Crystal	Symmetry	Case	Method	Remark	Result
orthorhombic Rb₃Pb₂Br₃Cl₄	Imm2, orthorhombic	-	r²SCAN shifted to the HSE06 gap+SOC	-	static refractive index n(0) 1.93; high-frequency dielectric constant ε_∞ 3.73; RI at 589 nm 2.17; long-wavelength refractive-index anisotropy 0.145; birefringence value (Δn) at λ = 589 nm 0.364; photon energy hν at the 1 per micron onset of direct absorption 2.18 eV
tetragonal IrPt₃	P4/nmm, tetragonal	-	r2SCAN	-	bulk modulus 294 GPa
Ga2Si2O7	C2/m	-	PBEsol	-	bulk modulus 184 GPa
hexagonal Mg₁₄NbBi	P6̄m2, hexagonal	v_Mg× (next to 1 Bi, 10 Mg and 1 Nb), simulation box of 48 atoms	r2SCAN	-	average nearest-neighbor outward relaxation at the defect site -0.031 Å; maximum host-atom displacement Δr_max 0.132 Å
Ta(110) on an In₂O₃(110) substrate	-	-	r²SCAN+rVV10 with HSE06 band edges	this method failed a lab check: a barrier's change between two metals on one substrate	Schottky barrier to the conduction band -0.661 eV; Schottky barrier to the valence band 3.26 eV
La6BiSe4	Cmcm	-	r²SCAN+rVV10	-	formation energy from the elements -1.9 eV/atom
ScAuO2	R-3m	+2% biaxial strain in the (0001) plane	MACE-MPA-0+D3(BJ) (machine-learned potential)	-	E_strained − E_unstrained 5.992 meV per atom; direction-averaged in-plane stress σ_ip (positive for tension) 3.411 GPa
TaCuSi	Imma	-	r2SCAN	-	electronic density of states at the Fermi level N(E_F) 0.12 per eV per atom
protoenstatite (MgSiO₃)	-	temperature: 300 K	r2SCAN	-	phonon frequency below which 50% of the heat is carried for a grain size of 100 nm 134 cm-1; phonon frequency below which 90% of the heat is carried for a grain size of 100 nm 375 cm-1
tetragonal EuNi₂Si₂N	I4/mmm, tetragonal	-	r2SCAN	-	wavelength of the reflectance dip 410 nm; reflectance at the dip minimum 28 %
tetragonal Sr₄ZnIn	P4/mmm, tetragonal	-	r2SCAN	-	Zn-site V_zz 0.42 ×10²¹ V/m²; Zn-site field-gradient asymmetry parameter 0.00; magnitude of e²qQ/h at the Zn site 1.24 MHz; highest NQR transition frequency for Zn 0.373 MHz; In-site V_zz -7.79 ×10²¹ V/m²; In-site field-gradient asymmetry parameter 0.00
Heusler Ni2MnSb	Fm-3m	(111) surface, ending in half a plane of Sb over Ni	r2SCAN	-	electron work function 4.8 eV